CsBaBiTeO6 in F-43m, No. 216 was studied in DFT (r2SCAN), where its unit cell volume equals 632.8 Å³ and its number of formula units Z equals 4.

Hg3S2Se in P63mc, No. 186 was studied in MS0, where its conventional cell volume equals 325.4 Å³ and its number of atoms in the cell equals 12.

Within DFT (r2SCAN), Ba2LuNbO6 in Fm-3m is found to have a volume of the unit cell of 592.4 Å³ and a number of atoms in the cell of 40.

In2BAlN4 in I-4, No. 82 was studied in PBEsol+D3, where its cell volume equals 177.9 Å³ and its number of formula units Z equals 2.

PdNiP in P4/nmm, No. 129 was studied in DFT-PBEsol, where its unit-cell volume equals 75.10 Å³ and its number of formula units Z equals 2.

NpGeS in Pmmn, No. 59 was studied in DFT (r2SCAN), where its cell volume equals 129.7 Å³, its number of atoms in the cell equals 6 and its volume per atom equals 21.62 Å³.

La2Mg4RuAg in Amm2, No. 38 was studied in DFT (r2SCAN), where its conventional cell volume equals 390.6 Å³ and its number of formula units Z equals 2.

Within DFT (r2SCAN), BaZnF4 in Cmc21 is found to have a unit cell volume (Z = 4) of 355.6 Å³ and a volume per atom of 14.82 Å³.

Within DFT-PBE, CaF2-type cobalt disilicide is found to have a cell volume of 155.2 Å³ and a number of atoms in the cell of 12.

Within hybrid DFT (HSE06), La3AlO in Pm-3m, No. 221 is found to have a unit cell volume (Z = 1) of 127.1 Å³.

Within PET-OMat-S (machine-learned potential), TiAu2 in I4/mmm, No. 139 is found to have a cell volume V of 102.8 Å³, a number of atoms in the cell of 6 and a volume per atom of 17.13 Å³.

Within DFT (r2SCAN), Mg4PdAg2Bi in P4/mmm, No. 123 is found to have a unit cell volume of 155.2 Å³, a number of atoms in the cell of 8 and a volume per atom of 19.40 Å³.

Within DFT-PBEsol, B2 AlPd is found to have a unit cell volume of 28.17 Å³ and a number of atoms in the cell of 2.

RuRh2Al3 in P-3m1, No. 164 was studied in DFT-PBEsol, where its cell volume (Z = 1) equals 78.50 Å³.

Within MACE-MPA-0 (machine-learned potential), Ni3CuAl4 in P2/m, No. 10 is found to have a volume of the conventional unit cell of 99.70 Å³ and a number of atoms in the cell of 8.

CuAl7 in Fm-3m, No. 225 was studied in vdW-DF3-opt1, where its unit cell volume (32 atoms) equals 494.9 Å³.

Within r²SCAN+rVV10, Y6PdTe2 in Pnma, No. 62 is found to have a unit-cell volume (36 atoms) of 1014 Å³.

YScIn2N4 in P4mm was studied in DFT-PBEsol, where its conventional cell volume equals 101.6 Å³, its number of atoms in the cell equals 8 and its volume per atom equals 12.71 Å³.

TiMo2B4 in Immm, No. 71 was studied in DFT (r2SCAN), where its conventional cell volume equals 133.3 Å³ and its number of formula units Z equals 2.

Within DFT-PBE, Na2Hf3Cl8 in R-3m, No. 166 is found to have a conventional cell volume (hexagonal axes) of 884.7 Å³ and a number of atoms in the cell of 39.

Within r²SCAN+rVV10, IrSF in Pbcn, No. 60 is found to have a unit-cell volume (Z = 8) of 342.7 Å³.

LiBaSb in P63/mmc, No. 194 was studied in DFT (r2SCAN), where its unit-cell volume equals 193.1 Å³ and its number of atoms in the cell equals 6.

face-centered cubic lithium was studied in DFT (LDA), where its unit cell volume (4 atoms) equals 76.78 Å³.

Within DFT-PBEsol, ordered Sn0.5Ge1.5C in P3m1, No. 156 is found to have a unit-cell volume of 101.0 Å³ and a number of atoms in the cell of 6.